Calculated properties

Within DFT-HSE06, Ru6Pt [C2/m, monoclinic] is found to have a density of states within about 0.4 eV of the Fermi energy of 0.789 states/eV per atom.

Within DFT-r2SCAN, Sr3Rh7Si2 [R-3m] is found to have a reflectivity at 450 nm of 50 %, a reflectivity at 550 nm of 60 %, a reflectivity at 633 nm of 64 % and a reflectivity at 650 nm of 65 %.

Y2IrAu [Fm-3m] was studied in DFT-r2SCAN, where its elastic stiffness C11 equals 167 GPa, its elastic stiffness C12 equals 90.7 GPa and its elastic stiffness C44 equals 37.1 GPa.

C40 tantalum digermanide was studied in Eliashberg theory (on r²SCAN's linear response, with PBEsol's spin-orbit correction), where its coherence length ξ of the defect-free superconductor equals 162 nm, its λ⟨ω²⟩ (r2SCAN, with any SOC correction) equals 193 meV² and its ω_log (r2SCAN, with any SOC correction) equals 16.2 meV.